Calculated properties

Crystal; Symmetry; Functional; Result
Zn3AsBi; Cmme; DFT-PBE; "unit cell volume 486.7 Å³; number of atoms in the cell 20; volume per atom 24.34 Å³"
CaPt3P; P4mm; DFT (LDA); "unit cell volume 84.41 Å³; number of atoms in the cell 5"
Ni3Sn4; C2/m; DFT-PBE; cell volume (14 atoms) 256.8 Å³
CoGe2As4; P-3m1; DFT-r2SCAN; volume of the conventional unit cell (Z = 1) 147.5 Å³
rock-salt AlN; -; DFT-r2SCAN; cell volume (Z = 4) 65.91 Å³
CdBi2Sb2Te7; P3m1; rev-vdW-DF2; unit-cell volume (Z = 1) 392.6 Å³
Y7Ni2Se2; Imm2; DFT-PBEsol; volume of the conventional unit cell (22 atoms) 518.8 Å³
Ca2Pd4ZnSb3; P-4m2; DFT-r2SCAN; volume of the conventional unit cell (10 atoms) 214.2 Å³